First-principles data

NiInSn [Ima2]; PBEsol+DMFT; Sommerfeld coefficient γ 4.191 mJ/(mol K²)